We ran r²SCAN on RuNa4H6 (R-3c) and found that its energy above hull is 0.0 meV/atom, its cohesive energy is 2.59 eV/atom and its density is 2.49 g/cm³.

When AuAgF7 (Pnma) is calculated with r²SCAN, the energy above hull is 0.0 meV/atom, the cohesive energy is 2.53 eV/atom, the density is 5.21 g/cm³ and the formation energy with spin-orbit coupling is -1.177 eV/atom.

We ran r²SCAN+rVV10 on RuAgH2Cl8 (P-1) and found that its energy above hull is 11 meV/atom, its cohesive energy is 2.76 eV/atom and its density is 3.11 g/cm³.

When HfEr2Cs2Te6 (C2/m) is calculated with r²SCAN+rVV10 (remark: 4f levels left out), the energy above hull is 8 meV/atom, the density is 5.94 g/cm³ and the formation energy with spin-orbit coupling is -1.439 eV/atom.

When OsCaBa2N4 (Pmmn) is calculated with r²SCAN, the energy above hull is 49 meV/atom, the cohesive energy is 4.87 eV/atom, the density is 6.12 g/cm³ and the formation energy with spin-orbit coupling is -0.697 eV/atom.

When Bi2AsO6H (Cm) is calculated with r²SCAN, the energy above hull is 57 meV/atom, the cohesive energy is 3.97 eV/atom, the density is 7.71 g/cm³ and the formation energy with spin-orbit coupling is -1.188 eV/atom. In the lab, Bi2AsO6H (atelestite (rhagite), P21/c) shows a density of 6.8 g/cm³.

When AgLiCs2Se2 (Ibam) is calculated with r²SCAN+rVV10, the energy above hull is 3 meV/atom, the cohesive energy is 3.06 eV/atom and the density is 5.13 g/cm³.

We ran r²SCAN+U+rVV10 on Rb3K3FeBr8 (C2/m) and found that its energy above hull is 39 meV/atom and its density is 3.11 g/cm³.

When FeMg30BiO32 (P4/mmm) is calculated with r²SCAN+U, the energy above hull is 92 meV/atom, the density is 4.05 g/cm³ and the formation energy with spin-orbit coupling is -2.843 eV/atom.

When C5H2Br2S3 (P2_1/c) is calculated with r²SCAN+rVV10, the energy above hull is 279 meV/atom, the cohesive energy is 4.43 eV/atom and the density is 2.55 g/cm³.

When SnTlLiBr4 (P2_1/m) is calculated with r²SCAN+rVV10, the energy above hull is 56 meV/atom, the cohesive energy is 2.99 eV/atom, the density is 5.15 g/cm³ and the formation energy with spin-orbit coupling is -1.051 eV/atom.

We ran r²SCAN+rVV10 on Sc3CI5 (P-1) and found that its energy above hull is 0.0 meV/atom, its cohesive energy is 4.37 eV/atom, its density is 4.80 g/cm³ and its formation energy with spin-orbit coupling is -1.291 eV/atom.

We ran r²SCAN+U+rVV10 on CrRb2Cl3F (Immm) and found that its energy above hull is 19 meV/atom and its density is 3.33 g/cm³.

When BiAcOS2 (P4/nmm) is calculated with r²SCAN, the energy above hull is 0.0 meV/atom, the cohesive energy is 4.84 eV/atom, the density is 7.08 g/cm³ and the formation energy with spin-orbit coupling is -1.870 eV/atom.

We ran r²SCAN on WNbTiBi5O15 (C2) and found that its energy above hull is 1 meV/atom, its cohesive energy is 5.23 eV/atom, its density is 8.55 g/cm³ and its formation energy with spin-orbit coupling is -1.943 eV/atom.

We ran r²SCAN+rVV10 on UK2Sb2S6 (C2/m) and found that its energy above hull is 41 meV/atom, its cohesive energy is 3.98 eV/atom, its density is 4.04 g/cm³ and its formation energy with spin-orbit coupling is -1.077 eV/atom.